Simulation summary

Calculations on LaNb2Os2 [I4/mmm] with DFT-r2SCAN yield a shortest Os–Os bond length of 2.60 Å, a minimum niobium–osmium bond distance d_min of 2.61 Å and a minimum lanthanum–osmium bond distance d_min of 3.40 Å.
With DFT-r2SCAN, we obtain for In4Rh3 [R-3m] a minimum rhodium–indium bond distance d_min of 2.71 Å.
Calculations on F8Hg2Na3 [C2/m] with DFT-r2SCAN yield a minimum mercury–fluorine bond distance d_min of 2.14 Å and a minimum sodium–fluorine bond distance d_min of 2.21 Å.
With DFT-r2SCAN, we obtain for NiRh2Zn [P4/mmm] a minimum nickel–rhodium bond distance d_min of 2.55 Å and a minimum rhodium–zinc bond distance d_min of 2.55 Å.
With r2SCAN+U, we obtain for MgNi2O4 [Cm] a minimum nickel–oxygen bond distance d_min of 1.87 Å and a minimum magnesium–oxygen bond distance d_min of 1.94 Å.
With DFT-r2SCAN, we obtain for Hf2SnTi3 [Fmmm] a shortest Ti–Ti bond length of 2.67 Å, a minimum titanium–tin bond distance d_min of 2.79 Å and a shortest Hf–Hf bond length of 2.92 Å.
Calculations on AgBS2 [C2/c] with r2SCAN+rVV10 yield a minimum boron–sulfur bond distance d_min of 1.92 Å and a minimum silver–sulfur bond distance d_min of 2.46 Å.
With DFT-r2SCAN, we obtain for Y2GaAl2 [C2/m] a minimum gallium–aluminum bond distance d_min of 2.59 Å and a minimum yttrium–aluminum bond distance d_min of 3.06 Å.
With DFT-r2SCAN, we obtain for IrLa6Ru2 [C2/m] a minimum lanthanum–ruthenium bond distance d_min of 2.74 Å and a minimum lanthanum–iridium bond distance d_min of 2.81 Å.
With DFT-r2SCAN, we obtain for Co2NiPt3 [Cmmm] a minimum nickel–platinum bond distance d_min of 2.63 Å and a minimum cobalt–platinum bond distance d_min of 2.64 Å.
Calculations on Ir3PY [I4mm] with DFT-r2SCAN yield a minimum iridium–phosphorus bond distance d_min of 2.21 Å and a minimum yttrium–iridium bond distance d_min of 2.94 Å.
With DFT-r2SCAN, we obtain for Ga3La2MgPd4 [P-4m2] a minimum palladium–gallium bond distance d_min of 2.53 Å, a minimum magnesium–palladium bond distance d_min of 2.63 Å and a minimum lanthanum–gallium bond distance d_min of 3.32 Å.
With r2SCAN+U, we obtain for Cu2Fe3NbO24P6 [P1] a minimum phosphorus–oxygen bond distance d_min of 1.50 Å, a minimum niobium–oxygen bond distance d_min of 1.90 Å, a minimum iron–oxygen bond distance d_min of 1.91 Å and a minimum copper–oxygen bond distance d_min of 1.99 Å.
With r2SCAN+rVV10, we obtain for Br2CsF2K [I4mm] a minimum bromine–fluorine bond distance d_min of 2.28 Å, a shortest Br–Br bond length of 2.38 Å, a minimum potassium–fluorine bond distance d_min of 2.51 Å and a minimum cesium–fluorine bond distance d_min of 2.90 Å.
With DFT-r2SCAN, we obtain for La5Pd2Ge2 [Cmce] a shortest Ge–Ge bond length of 2.88 Å and a minimum lanthanum–palladium bond distance d_min of 3.07 Å.
Calculations on BaCoDy2O5 [Pnma] with r2SCAN+U yield a minimum cobalt–oxygen bond distance d_min of 2.00 Å, a minimum dysprosium–oxygen bond distance d_min of 2.30 Å and a minimum barium–oxygen bond distance d_min of 2.70 Å.